At the r2SCAN with HSE06 band edges level, antisite Ca on the Zn sublattice in tetragonal Ca₂ZnN₂ (#139) (under the most favorable growth conditions for the defect) shows a defect formation energy ΔHD,q (q = +1, EF = EV) of 1.67 eV, a defect formation energy ΔHD,q (q = 0, EF = EV) of 2.01 eV, a defect formation energy ΔHD,q (q = -1, EF = EV) of 3.75 eV and a defect formation energy ΔHD,q (q = -2, EF = EV) of 5.57 eV. At the DFT (PBEsol) level, Sr3Cr2O8 (R-3m) shows a spin polarisation near the Fermi level of 97.85 % and a highest spin moment of any atom of 0.882 Bohr magnetons. According to DFT (r2SCAN), BeCu2TiSe4 (I-42m) has an atomic volume of 21 Å³/atom. At the r2SCAN+U level, triclinic Eu₂VMoO₆ (#2) shows a molybdenum 4d occupation number per atom of 3.8, a band center ε_4d − EF of occupied Mo states of -4.59 eV, an oxygen 2p occupation number per atom of 4.9 and a band center ε_2p − EF of occupied O states of -4.56 eV. At the r2SCAN+U+rVV10 level, monoclinic NaAgMnCl₆ (#5) shows a calculated Eg^dir of 0.59 eV. At the DFT (r2SCAN) level, monoclinic Ca₃ScHf₂P₆ (#12) shows an avg. Bader charge (Ca) of 1.42 e, an avg. Bader charge (Sc) of 1.72 e, an avg. Bader charge (Hf) of 1.97 e and an avg. Bader charge (P) of -1.66 e. At the r2SCAN+rVV10 level, hexagonal RbAuCl₂ (#194) shows an effective hole mass parallel to the ab plane of 12 m₀ and a m*h,∥c of 1.3 m₀. At the DFT (r2SCAN) level, the (1-10) facet of triclinic CuSF (#2) shows a surface formation energy of 0.3 J/m². At the DFT (r2SCAN) level, TiTaAu4 (P4/mmm) shows a m(Ti) of 0.78 Bohr magnetons. At the r2SCAN+rVV10 level, triclinic MoNCl₃ (#2) shows an electron band mass of 9.70 m₀. At the r2SCAN+rVV10 level, orthorhombic YO(NO₃) (#39) shows an in-plane me* of 3.3 m₀, a density of states effective mass for electrons of 3.4 m₀, a conduction band effective density of states Nc at 300 K of 1.6e+20 per cm³, an energy separation between the two lowest conduction bands of 0.25 eV, a mh of 3.1 m₀ and an effective hole mass in the layer plane of 2.6 m₀. At the DFT (r2SCAN) level, orthorhombic Sc₂ZrGa₃ (#65) shows a scandium 3d occupation number per atom of 1.9, a band center ε_3d − EF of occupied Sc states of -2.11 eV, a zirconium 4d occupation number per atom of 3.2, a band center ε_4d − EF of occupied Zr states of -2.21 eV, a gallium 4s occupation number per atom of 1.2 and a band center ε_4s − EF of occupied Ga states of -6.95 eV. At the r2SCAN+D3(BJ) level, Sn3SSe3Te2 (P3m1) shows a wavenumber of the lowest-lying optical phonon at the Brillouin zone centre (negative if imaginary) of 17.84 1/cm. According to DFT (r2SCAN), tetragonal SrMg₆In₂ (#123) has an imaginary part of the interband dielectric function at 3 eV of 7.5 and an imaginary part of the interband dielectric function at 5 eV of 1.8. According to r2SCAN+rVV10, BiO(NO3) (Pcca) has an average phonon frequency of the Bi atoms of 100 1/cm, an average phonon frequency of the N atoms of 916 1/cm and an average phonon frequency of the O atoms of 440 1/cm. At the DFT (PBEsol) level, trigonal Fe₂Si (#164) (biaxially strained by -0.5% in the (0001) plane) shows a wavenumber of the lowest-lying optical phonon at the Brillouin zone centre (negative if imaginary) of 228.8 1/cm.